First-principles data

- Cs$_{2}$ZnCl$_{4}$F in P4/mmm: r²SCAN unit cell volume (8 atoms) 250.3 Å³, volume per atom 31.29 Å³